Computed values

With r²SCAN+rVV10, we obtain for the (100) surface plane of ordered ZnTe0.25Se0.75 (space group P-43m) (half a layer of Zn termination above TeSe, from the bulk band edges) a valence band maximum below the vacuum level of 5.4 eV.